Calculated properties

PET-MAD, harmonic, at constant volume, on a structure that the potential relaxed and DFT didn't run on BaCa2O3 (space group Pmma, no. 51) finished: harmonic heat capacity at 298 K by a learned potential = 130.8 J/(mol K)
PBEsol+DMFT run on TiGaBr6 (space group R-3, no. 148) finished: electronic specific heat coefficient Cel/T = 8.784 mJ/(mol K²)